According to r²SCAN+rVV10, CsAgLaBr5 (space group C2/c, monoclinic) has an effective mass mn* for electrons 8° away from [101] of 14 m₀, an electron effective mass along b of 24 m₀ and an effective mass mn* for electrons 17° away from [10−1] of 25 m₀.
According to r²SCAN with HSE06 band edges, Hf in contact with InGaP2 (110) (remark: this method failed a lab check: a barrier's change between two contacts on one III–V crystal; this method failed a lab check: a barrier's change between two nitrides or other such compounds on Si or Ge) has an n-type Schottky barrier of 0.83 eV and a p-type Schottky barrier of 0.90 eV.
At the r2SCAN meta-GGA level, ScTiNbB6 (space group P6_3/mmc, hexagonal) shows a calculated E_gap of 0.00 eV.
At the r2SCAN meta-GGA level, MgGeTeO6 (space group P-31c, trigonal) (calculated at 600 K) shows a median heat-carrier speed in the most thermally conductive direction of 3.1 km s⁻¹ and a median relaxation time of heat-carrying phonons along the highest-κ direction of 4.1 ps.